Calculated properties

zirconium tantalum carbide Zr2TaC3 (space group I4/mmm, No. 139), dilute-limit N incorporation by r2SCAN => heat of solution of N on C's site -2.92 eV, heat of solution of N on C's site at saturation 0.19 eV, change of volume by one atom of N on C's site -1.6 Å³